glassy Ta2O5, Si_Ta, mean over sites by HSE06 (remark: this method failed its lab check; a learned potential made the glass; the carrier often lies away from the defect) → (0/−) thermodynamic transition level above the valence band edge 1.20 eV, (0/−) thermodynamic transition level below the conduction band edge 3.68 eV, (−/2−) thermodynamic transition level above the valence band edge 4.67 eV, (−/2−) thermodynamic transition level below the conduction band edge 0.22 eV, (2−/3−) thermodynamic transition level above the valence band edge 4.75 eV, (2−/3−) thermodynamic transition level below the conduction band edge 0.13 eV